First-principles data

cubic HfFe4Au (space group F-43m, #216) by r²SCAN → Hf spin moment magnitude (with SOC) 0.50 Bohr magnetons, Fe spin moment magnitude (with SOC) 2.63 Bohr magnetons, net spin moment μS from a spin-orbit calculation 9.29 μB per formula unit
hexagonal Ca5FePb3 (space group P6_3/mcm, #193) by r²SCAN → Fe spin moment magnitude (with SOC) 3.33 Bohr magnetons